Simulation summary

formula & space group & theory & result \\
\hline
CaCu$_{10}$Y & Pmmm & r²SCAN & E$_{hull}$ 2 meV per atom; cohesive energy (E$_{coh}$) 3.91 eV per atom; DOS at E$_F$ 0.47 per eV per atom; unrenormalized Sommerfeld coefficient γ$_0$ 13.3 mJ/(mol K²); mass per unit volume 7.23 g cm⁻³ \\
SrRuIrSn2 & P4/nmm & r²SCAN & E$_{hull}$ 92 meV per atom; cohesive energy (E$_{coh}$) 4.74 eV per atom; DOS at E$_F$ 0.63 per eV per atom; unrenormalized Sommerfeld coefficient γ$_0$ 7.40 mJ/(mol K²); mass per unit volume 9.16 g cm⁻³; DFT+SOC formation energy -0.383 eV per atom \\
BCo$_3$YZn & P6/mmm & r²SCAN & E$_{hull}$ 48 meV per atom; cohesive energy (E$_{coh}$) 4.61 eV per atom; DOS at E$_F$ 0.60 per eV per atom; unrenormalized Sommerfeld coefficient γ$_0$ 8.46 mJ/(mol K²); mass per unit volume 7.44 g cm⁻³ \\
Au$_6$InZn & Fmmm & r²SCAN & E$_{hull}$ 47 meV per atom; cohesive energy (E$_{coh}$) 3.15 eV per atom; DOS at E$_F$ 0.33 per eV per atom; unrenormalized Sommerfeld coefficient γ$_0$ 6.16 mJ/(mol K²); mass per unit volume 15.85 g cm⁻³; DFT+SOC formation energy -0.099 eV per atom \\
Br$_8$V$_3$ & R$\bar{3}$m & r2SCAN+U+rVV10 & E$_{hull}$ 13 meV per atom; DOS at E$_F$ 0.58 per eV per atom; unrenormalized Sommerfeld coefficient γ$_0$ 15.0 mJ/(mol K²); mass per unit volume 4.48 g cm⁻³ \\
Nb3V3Sn2 & Pmm2 & r²SCAN & E$_{hull}$ 66 meV per atom; cohesive energy (E$_{coh}$) 5.10 eV per atom; DOS at E$_F$ 0.94 per eV per atom; unrenormalized Sommerfeld coefficient γ$_0$ 17.76 mJ/(mol K²); mass per unit volume 8.10 g cm⁻³; DFT+SOC formation energy -0.121 eV per atom \\
AgPd$_3$Sr$_2$Zn$_4$ & P$\bar{4}$m2 & r²SCAN & E$_{hull}$ 36 meV per atom; cohesive energy (E$_{coh}$) 2.96 eV per atom; DOS at E$_F$ 0.38 per eV per atom; unrenormalized Sommerfeld coefficient γ$_0$ 8.9 mJ/(mol K²); mass per unit volume 7.13 g cm⁻³ \\
CoNi$_3$ & P4/nmm & r²SCAN & E$_{hull}$ 16 meV per atom; cohesive energy (E$_{coh}$) 4.67 eV per atom; DOS at E$_F$ 1.05 per eV per atom; unrenormalized Sommerfeld coefficient γ$_0$ 9.96 mJ/(mol K²); mass per unit volume 9.22 g cm⁻³ \\
Ag$_5$Ba$_2$Sn$_3$ & Ibam & r²SCAN & E$_{hull}$ 47 meV per atom; cohesive energy (E$_{coh}$) 3.17 eV per atom; DOS at E$_F$ 0.43 per eV per atom; unrenormalized Sommerfeld coefficient γ$_0$ 10.1 mJ/(mol K²); mass per unit volume 7.38 g cm⁻³; DFT+SOC formation energy -0.351 eV per atom \\
Ge$_2$Ru$_2$Tm & I4/mmm & r²SCAN & E$_{hull}$ 0.0 meV per atom; DOS at E$_F$ 0.43 per eV per atom; unrenormalized Sommerfeld coefficient γ$_0$ 5.10 mJ/(mol K²); mass per unit volume 9.90 g cm⁻³ \\
CrNi2 & I4/mmm & r²SCAN & E$_{hull}$ 10 meV per atom; cohesive energy (E$_{coh}$) 4.25 eV per atom; DOS at E$_F$ 0.74 per eV per atom; unrenormalized Sommerfeld coefficient γ$_0$ 5.25 mJ/(mol K²); mass per unit volume 8.39 g cm⁻³ \\
AsBiCo & P2$_1$/c & r²SCAN & E$_{hull}$ 84 meV per atom; cohesive energy (E$_{coh}$) 3.35 eV per atom; DOS at E$_F$ 0.10 per eV per atom; unrenormalized Sommerfeld coefficient γ$_0$ 0.72 mJ/(mol K²); mass per unit volume 10.06 g cm⁻³; DFT+SOC formation energy -0.023 eV per atom \\
Ca$_3$Ga$_2$Zn$_4$ & C2/m & r²SCAN & E$_{hull}$ 21 meV per atom; cohesive energy (E$_{coh}$) 2.39 eV per atom; DOS at E$_F$ 0.40 per eV per atom; unrenormalized Sommerfeld coefficient γ$_0$ 8.46 mJ/(mol K²); mass per unit volume 4.55 g cm⁻³ \\
Nb$_6$PtRh & Pm$\bar{3}$ & r²SCAN & E$_{hull}$ 0.0 meV per atom; cohesive energy (E$_{coh}$) 6.60 eV per atom; DOS at E$_F$ 0.87 per eV per atom; unrenormalized Sommerfeld coefficient γ$_0$ 16.48 mJ/(mol K²); mass per unit volume 10.34 g cm⁻³; DFT+SOC formation energy -0.395 eV per atom \\
GaLaSn & P3m1 & r²SCAN & E$_{hull}$ 0.0 meV per atom; cohesive energy (E$_{coh}$) 4.16 eV per atom; DOS at E$_F$ 0.04 per eV per atom; unrenormalized Sommerfeld coefficient γ$_0$ 0.27 mJ/(mol K²); mass per unit volume 6.68 g cm⁻³; DFT+SOC formation energy -0.813 eV per atom \\
Ca$_2$Ga$_3$Rh$_4$Zn & P$\bar{4}$m2 & r²SCAN & E$_{hull}$ 28 meV per atom; cohesive energy (E$_{coh}$) 4.29 eV per atom; DOS at E$_F$ 0.32 per eV per atom; unrenormalized Sommerfeld coefficient γ$_0$ 7.5 mJ/(mol K²); mass per unit volume 7.08 g cm⁻³ \\
Al$_8$Cu$_4$Np & I4/mmm & r²SCAN & E$_{hull}$ 0.0 meV per atom; cohesive energy (E$_{coh}$) 4.07 eV per atom; DOS at E$_F$ 0.23 per eV per atom; unrenormalized Sommerfeld coefficient γ$_0$ 7.0 mJ/(mol K²); mass per unit volume 6.01 g cm⁻³; DFT+SOC formation energy -0.318 eV per atom \\
Ba3Ga2Sn2 & Immm & r²SCAN & E$_{hull}$ 0.0 meV per atom; cohesive energy (E$_{coh}$) 3.36 eV per atom; DOS at E$_F$ 0.32 per eV per atom; unrenormalized Sommerfeld coefficient γ$_0$ 5.18 mJ/(mol K²); mass per unit volume 5.33 g cm⁻³; DFT+SOC formation energy -0.741 eV per atom \\
Al$_2$Co$_2$Cu$_2$HfTi & P$\bar{4}$m2 & r²SCAN & E$_{hull}$ 77 meV per atom; cohesive energy (E$_{coh}$) 4.85 eV per atom; DOS at E$_F$ 0.35 per eV per atom; unrenormalized Sommerfeld coefficient γ$_0$ 6.56 mJ/(mol K²); mass per unit volume 8.00 g cm⁻³; DFT+SOC formation energy -0.412 eV per atom \\
Pd3Bi2Se2 & I213 & r²SCAN & E$_{hull}$ 4 meV per atom; cohesive energy (E$_{coh}$) 3.50 eV per atom; DOS at E$_F$ 0.25 per eV per atom; unrenormalized Sommerfeld coefficient γ$_0$ 4.13 mJ/(mol K²); mass per unit volume 9.62 g cm⁻³; DFT+SOC formation energy -0.338 eV per atom \\
IrMg$_3$Pd$_2$Y$_3$ & P$\bar{6}$2m & r²SCAN & E$_{hull}$ 10 meV per atom; cohesive energy (E$_{coh}$) 4.34 eV per atom; DOS at E$_F$ 0.60 per eV per atom; unrenormalized Sommerfeld coefficient γ$_0$ 12.78 mJ/(mol K²); mass per unit volume 6.44 g cm⁻³; DFT+SOC formation energy -0.683 eV per atom \\
CaGa$_2$Mg & Pnma & r²SCAN & E$_{hull}$ 27 meV per atom; cohesive energy (E$_{coh}$) 2.79 eV per atom; DOS at E$_F$ 0.39 per eV per atom; unrenormalized Sommerfeld coefficient γ$_0$ 3.64 mJ/(mol K²); mass per unit volume 3.70 g cm⁻³ \\
Ge$_4$La$_2$Mn & Amm2 & r²SCAN & E$_{hull}$ 48 meV per atom; cohesive energy (E$_{coh}$) 4.48 eV per atom; DOS at E$_F$ 0.37 per eV per atom; unrenormalized Sommerfeld coefficient γ$_0$ 6.09 mJ/(mol K²); mass per unit volume 6.45 g cm⁻³ \\
Ir$_6$RhTi & Fm$\bar{3}$m & r²SCAN & E$_{hull}$ 9 meV per atom; cohesive energy (E$_{coh}$) 7.01 eV per atom; DOS at E$_F$ 0.67 per eV per atom; unrenormalized Sommerfeld coefficient γ$_0$ 12.56 mJ/(mol K²); mass per unit volume 19.08 g cm⁻³; DFT+SOC formation energy -0.398 eV per atom \\
AgCa$_6$Zn & I4/mmm & r²SCAN & E$_{hull}$ 25 meV per atom; cohesive energy (E$_{coh}$) 2.23 eV per atom; DOS at E$_F$ 0.97 per eV per atom; unrenormalized Sommerfeld coefficient γ$_0$ 18.32 mJ/(mol K²); mass per unit volume 2.56 g cm⁻³ \\
CrMnIr6 & P4/mmm & r²SCAN & E$_{hull}$ 5 meV per atom; cohesive energy (E$_{coh}$) 6.43 eV per atom; DOS at E$_F$ 0.75 per eV per atom; unrenormalized Sommerfeld coefficient γ$_0$ 14.24 mJ/(mol K²); mass per unit volume 18.93 g cm⁻³; DFT+SOC formation energy -0.250 eV per atom \\
Ir$_2$Nb$_3$Rh$_3$ & Pmmm & r²SCAN & E$_{hull}$ 28 meV per atom; cohesive energy (E$_{coh}$) 6.79 eV per atom; DOS at E$_F$ 0.76 per eV per atom; unrenormalized Sommerfeld coefficient γ$_0$ 14.32 mJ/(mol K²); mass per unit volume 13.27 g cm⁻³; DFT+SOC formation energy -0.556 eV per atom \\
In$_9$Pt$_{13}$ & C2/m & r²SCAN & E$_{hull}$ 59 meV per atom; cohesive energy (E$_{coh}$) 4.87 eV per atom; DOS at E$_F$ 0.32 per eV per atom; unrenormalized Sommerfeld coefficient γ$_0$ 16.7 mJ/(mol K²); mass per unit volume 15.23 g cm⁻³; DFT+SOC formation energy -0.485 eV per atom \\
PdSe$_4$Y$_5$ & C2/m & r²SCAN & E$_{hull}$ 16 meV per atom; cohesive energy (E$_{coh}$) 5.28 eV per atom; DOS at E$_F$ 0.50 per eV per atom; unrenormalized Sommerfeld coefficient γ$_0$ 11.8 mJ/(mol K²); mass per unit volume 5.94 g cm⁻³ \\
SrNiZn2 & Cmcm & r²SCAN & E$_{hull}$ 18 meV per atom; cohesive energy (E$_{coh}$) 2.58 eV per atom; DOS at E$_F$ 0.57 per eV per atom; unrenormalized Sommerfeld coefficient γ$_0$ 5.36 mJ/(mol K²); mass per unit volume 5.75 g cm⁻³ \\
MnMo$_3$V$_6$ & P2$_1$/m & r²SCAN & E$_{hull}$ 35 meV per atom; cohesive energy (E$_{coh}$) 4.92 eV per atom; DOS at E$_F$ 0.81 per eV per atom; unrenormalized Sommerfeld coefficient γ$_0$ 19.0 mJ/(mol K²); mass per unit volume 7.79 g cm⁻³ \\
VFe3Ir12 & P4/mmm & r²SCAN & E$_{hull}$ 20 meV per atom; cohesive energy (E$_{coh}$) 6.71 eV per atom; DOS at E$_F$ 0.83 per eV per atom; unrenormalized Sommerfeld coefficient γ$_0$ 31.4 mJ/(mol K²); mass per unit volume 18.99 g cm⁻³; DFT+SOC formation energy -0.208 eV per atom \\